formula & space group & case & expt. & theory & remark & result \\
\hline
BaMgPtAl & R3m, no. 160 & - & - & DFT (r2SCAN) & - & imaginary part of the interband dielectric function at 0.5 eV 37; imaginary part of the interband dielectric function at 0.75 eV 21; imaginary part of the interband dielectric function at 1 eV 19; imaginary part of the interband dielectric function at 1.25 eV 22; imaginary part of the interband dielectric function at 1.5 eV 17; imaginary part of the interband dielectric function at 2 eV 9.1 \\
InNb3O9 & P21 & - & - & DFT (r2SCAN) & - & frequency of the strongest IR mode 802 cm^-1; integrated IR intensity (strongest peak) 1588 km/mol; total IR intensity 22849 km/mol; highest polar LO phonon frequency 959 cm^-1 \\
full-Heusler Ni₂HfSn & - & - & - & DFT (r2SCAN) & - & F_vib(50 K) 23 meV per atom; F_vib(100 K) 18 meV per atom; F_vib(200 K) -6 meV per atom; F_vib(298 K) -41 meV per atom; F_vib(600 K) -193 meV per atom; F_vib(1000 K) -455 meV per atom \\
chalcopyrite CuGaTe₂ & - & temperature: 300 & thermal conductivity = 0.064 W/(cm K) (chalcopyrite) & DFT (r2SCAN) & - & LTC in the direction of easiest heat flow at 300 K from the phonon Boltzmann equation at the r2SCAN level 11.85 W/m-K; mean κ_lat at 300 K with no phonon–isotope scattering (r2SCAN phonon BTE) 12.08 W/m-K; four-phonon contribution to the total scattering rate of heat-carrying phonons at 300 K (BTE, r2SCAN) 14.8 %; κ-weighted median phonon MFP (r2SCAN, BTE, 300 K) 175.2 nm; κ_L along a at 300 K (BTE, r2SCAN) 11.83 W/m-K; b-axis κ_l at T = 300 K obtained by solving the BTE with the r²SCAN functional 11.83 W/m-K \\
2H-NbSe₂ & - & - & - & r2SCAN+rVV10 & - & m(Nb) 0.54 μ_B \\
K₃ClF₂ & Immm, no. 71 & - & - & r2SCAN+rVV10 & - & electric field gradient (EFG) V_zz at chlorine nuclei 0.99 ×10²¹ V/m²; η_Q(Cl) 0.02; magnitude of the Cl quadrupole coupling constant 1.95 MHz; highest pure quadrupole resonance frequency of chlorine 0.977 MHz; electric field gradient (EFG) V_zz at fluorine nuclei 0.27 ×10²¹ V/m²; η_Q(F) 0.78 \\
Cs₂CoF₆ & Fm3̄m, no. 225 & - & - & r2SCAN+U & - & opposite-spin valence band edge below the VBM 0.38 eV; CBM offset between the two spin channels 0.44 eV \\
Rb₃PaPu₃Se₈ & R3̄m, no. 166 & - & - & r2SCAN+rVV10 & - & energy above the convex hull 3 meV per atom; energy of cohesion 4.59 eV per atom; mass density 6.10 g/cm³; SOC-corrected formation energy -1.771 eV per atom \\
Ba₂GaSbS₅ & Pnma, no. 62 & - & - & r2SCAN+rVV10 & - & NN Ga–S separation 2.21 Å; NN Sb–S separation 2.44 Å; NN Ba–S separation 3.24 Å \\
Mn₂RuC₆P₆ & P3̄1m, no. 162 & - & - & DFT-PBEsol & not the ground state & elastic stiffness coefficient c13 13.68 GPa; elastic stiffness coefficient c33 15.09 GPa; elastic stiffness coefficient c44 5.95 GPa; maximum site-projected spin moment 3.807 μ_B; Poisson's ratio from the Hill-averaged bulk and shear moduli 0.362; longitudinal wave velocity of the polycrystalline aggregate 3.056 km s⁻¹ \\
Sr₂PdCu₃Ge₄ & P4̄m2, no. 115 & - & - & DFT (r2SCAN) & metallic, and in good metals electrons carry most of the heat & K/G 2.27; longitudinal wave velocity 4.38 km s⁻¹; transverse acoustic velocity 2.31 km s⁻¹; average sound velocity 2.58 km s⁻¹; Debye temperature T_D 289 K; amorphous limit of the lattice thermal conductivity 0.71 W/m-K \\
Sr₄Mg₃Ag & P4/mmm, no. 123 & - & - & DFT (r2SCAN) & metallic, and in good metals electrons carry most of the heat & K/G 1.93; longitudinal wave velocity 3.48 km s⁻¹; transverse acoustic velocity 1.93 km s⁻¹; average sound velocity 2.14 km s⁻¹; Debye temperature T_D 195 K; amorphous limit of the lattice thermal conductivity 0.38 W/m-K \\